1. Ru$_2$WSc (No. 123): r2SCAN electrons per atom (filled shells, Sc 3d) 1.9, band centre from the Fermi level (filled shells, Sc 3d) -2.84 eV, electrons per atom (filled shells, W 5d) 4.7, band centre from the Fermi level (filled shells, W 5d) -3.76 eV, electrons per atom (filled shells, Ru 4d) 7.3, band centre from the Fermi level (filled shells, Ru 4d) -3.31 eV
2. Sn$_3$Li$_2$O$_7$ (No. 2): G0W0 from r²SCAN (with r²SCAN's spin-orbit coupling added) theoretical least direct gap by G0W0 with spin-orbit coupling 4.83 eV, theoretical excess of the least direct gap over the band gap by G0W0 with spin-orbit coupling 0.10 eV
3. Na3Cu4S4 (Pbam): r2SCAN shear modulus 21 GPa, Young's modulus 54 GPa
4. Cd$_2$Sm (No. 191): r2SCAN absorption of a small sphere in water (400 to 700 nm) 20 μm²/μm³, absorption of a small sphere in water (700 to 1350 nm) 6.4 μm²/μm³